Q: What does DFT (r2SCAN) give for tetragonal Zn2Ni9Zr (P4/mmm, No. 123)?
A: The unit cell volume (12 atoms) is 139.6 Å³.

Task: estimate the DFT (LDA) result for rhombohedral ZnHg2MgTe4 (R3m, No. 160).
Answer: unit cell volume (hexagonal axes) 760.4 Å³ and number of formula units Z 3

Q: What does PET-OMAD-S+D3(BJ) (machine-learned potential) give for K2Na2H4SeS3 (Cm) (remark: doubtful: it relaxed to a cell whose proportions differ from the given one's by over 8%)?
A: The unit cell volume is 449.3 Å³ and the number of formula units Z is 2.

Task: estimate the hybrid DFT (HSE06) result for cubic ordered Cs0.5Li0.5F (Fd-3m, No. 227).
Answer: unit cell volume (32 atoms) 579.8 Å³

Task: estimate the SevenNet-0 (machine-learned potential) result for orthorhombic Tl2GaHf (Fmmm, No. 69).
Answer: unit cell volume (Z = 4) 359.9 Å³

Task: estimate the DFT (r2SCAN) result for hexagonal Mg15Sb (P-6m2, No. 187).
Answer: unit cell volume (Z = 1) 361.8 Å³

Q: What does DFT-PBEsol give for hexagonal Co3NiNb2 (P6_3/mmc, No. 194)?
A: The unit cell volume (Z = 2) is 147.8 Å³.

Q: What does DFT-PBEsol give for orthorhombic BiIn4P3 (Imma, No. 74)?
A: The unit cell volume is 952.4 Å³, the number of atoms in the cell is 32 and the volume per atom is 29.76 Å³.

Task: estimate the SevenNet-l3i5 (machine-learned potential) result for rhombohedral Al2GaInSb4 (R3m, No. 160).
Answer: unit cell volume (hexagonal axes) 760.1 Å³, number of formula units Z 3 and volume per atom 31.67 Å³

Task: estimate the r2SCAN+rVV10 result for hexagonal GaInS2 (P-6m2, No. 187).
Answer: unit cell volume 190.9 Å³ and number of formula units Z 2

Q: What does PET-OMat-S (machine-learned potential) give for tetragonal Co2Ru3 (I4/mmm, No. 139)?
A: The unit cell volume is 126.7 Å³ and the number of formula units Z is 2.

Q: What does DFT (LDA) give for cubic Laves phase LaAl2 (Fd-3m)?
A: The unit cell volume is 512.1 Å³ and the number of atoms in the cell is 24.

Task: estimate the DFT (r2SCAN) result for rhombohedral PaTe (R-3m, No. 166).
Answer: unit cell volume (hexagonal axes, Z = 3) 180.5 Å³

Task: estimate the DFT-PBEsol result for tetragonal Ag (I4/mmm, No. 139).
Answer: unit cell volume (2 atoms) 33.58 Å³

Task: estimate the PET-OMAD-S (machine-learned potential) result for trigonal CdMgSSe (P3m1, No. 156).
Answer: unit cell volume 101.4 Å³ and number of atoms in the cell 4

Q: What does DFT (r2SCAN) give for BaTiO3 (Cmc21)?
A: The unit cell volume is 799.2 Å³ and the number of formula units Z is 12.